Computed values

formula & symmetry & case & functional & remark & result \\
\hline
Fe$_2$(C$_2$O$_4$)(HPO$_4$)$_2$·4H$_2$O & P2$_1$/c & - & r2SCAN+U+rVV10 & - & elastic constant (C11) 55.2 GPa; elastic constant (C12) 28.8 GPa; elastic constant (C13) 18.5 GPa; elastic constant (C22) 76.9 GPa; elastic constant (C23) 32.5 GPa; elastic constant (C33) 89.2 GPa \\
Cs$_2$V$_2$Br$_5$Cl & Amm2 & - & PBEsol & not the ground state & largest spin moment on one atom 2.521 μB \\
Ge$_7$Si$_{25}$ & P1 & (010) facet, Ge$_2$Si$_6$ termination above Ge$_2$Si$_6$ and GeSi$_7$, from the bulk band edges & r2SCAN & - & surface ionization energy 5.0 eV \\
WRh & P4/mmm & - & LDA & - & formation energy -0.2 eV/atom \\
Na$_3$PS$_3$ & R3m & - & SevenNet-l3i5 (machine-learned potential) & - & formation energy -0.8 eV/atom \\
MgZnSnSe4 & I-4 & - & r2SCAN+rVV10 & - & electron density of states mass 0.21 m_e; effective density of conduction states at 300 K 2.5e+18 per cm³; distance to the next conduction band 1.27 eV; hole mass 0.90 m_e; hole density of states mass 2.1 m_e; effective density of valence states at 300 K 7.4e+19 per cm³ \\
CaAuSb & P6$_3$mc & - & r2SCAN+rVV10 & - & bulk modulus 54 GPa \\
Sc$_4$Cu$_2$AuZn & R-3m & - & r2SCAN & - & states at Fermi level with spin-orbit coupling 0.68 per eV per atom \\